Simulation summary

formula	space group	system	theory	remark	result
Rb2NbCl6	Fm-3m	Bi incorporated on the Nb sublattice (BiNb), 1/4 substitution	r2SCAN	doubtful: the average over energy may be far from the value at the Fermi level itself, and can even change the other way	electronic DOS in a window of about ±0.4 eV centered on the Fermi energy 0.627 states/eV per atom
Y6ZnTe3S2	C2/m	-	r2SCAN+rVV10+SOC	-	electronic DOS in a window of about ±0.4 eV centered on the Fermi energy 0.393 states/eV per atom
SrBaHfVO6	F-43m	FM state	r2SCAN	-	electronic DOS in a window of about ±0.4 eV centered on the Fermi energy 0.289 states/eV per atom; spin polarization around the Fermi energy 99.97 %; max. atomic spin moment m_s 0.832 μB
Sr5CaSn10	Amm2	-	PBEsol	-	electronic DOS in a window of about ±0.4 eV centered on the Fermi energy 0.401 states/eV per atom; G_Hill 21.63 GPa; E_VRH 54.38 GPa; frequency of the highest optical mode at Γ in the computed cell 169.6 cm⁻¹; ΔH_mix relative to Sr3Sn5 (Cmcm) and Ca3Sn5 (Cmcm) 0.138 meV/atom; ν_VRH 0.257
Nb2Cr3Si	R-3m	-	LAK	-	electronic DOS in a window of about ±0.4 eV centered on the Fermi energy 0.517 states/eV per atom
La6Sn3O2	I4/mmm	-	PBEsol	-	electronic DOS in a window of about ±0.4 eV centered on the Fermi energy 0.576 states/eV per atom
Pd2MnTe4	I41/amd	-	PBEsol	-	electronic DOS in a window of about ±0.4 eV centered on the Fermi energy 0.657 states/eV per atom; spin polarization around the Fermi energy -11.71 %; max. atomic spin moment m_s 3.002 μB
GeP2	Pa-3	at 16 GPa	LDA	-	electronic DOS in a window of about ±0.4 eV centered on the Fermi energy 0.196 states/eV per atom
cubic perovskite BaMoO3	-	Cr incorporated on the Mo sublattice (CrMo), 1/8 substitution	LDA	-	electronic DOS in a window of about ±0.4 eV centered on the Fermi energy 0.389 states/eV per atom; spin polarization around the Fermi energy 6.43 %; max. atomic spin moment m_s 2.426 μB
Pt2SeS	P4/mmm	-	PBEsol	-	electronic DOS in a window of about ±0.4 eV centered on the Fermi energy 0.493 states/eV per atom; G_Hill 34.21 GPa; E_VRH 95.93 GPa; ΔH_mix relative to PtS (Fm-3m) and PtSe (Fm-3m) 36.14 meV/atom; ν_VRH 0.402; aggregate compressional wave velocity V_P 4.084 km/s
Sc2ZnGa	P4/mmm	In incorporated on the Ga sublattice (InGa), 1/8 substitution	PBEsol	-	electronic DOS in a window of about ±0.4 eV centered on the Fermi energy 0.657 states/eV per atom
LuScNb2Si2	Ima2	-	HSE06	-	electronic DOS in a window of about ±0.4 eV centered on the Fermi energy 0.593 states/eV per atom
BaCaIr2N2	P-4m2	-	TM	-	electronic DOS in a window of about ±0.4 eV centered on the Fermi energy 0.350 states/eV per atom
Pt2Si3	P-4c2	-	LDA	-	electronic DOS in a window of about ±0.4 eV centered on the Fermi energy 0.414 states/eV per atom
NbPtGe	Pnma	-	HSE12s+SOC	-	electronic DOS in a window of about ±0.4 eV centered on the Fermi energy 0.443 states/eV per atom
Zr5Pb3Se	P63/mcm	S substituting for Se, 1 in 4	r2SCAN+SOC	-	electronic DOS in a window of about ±0.4 eV centered on the Fermi energy 0.480 states/eV per atom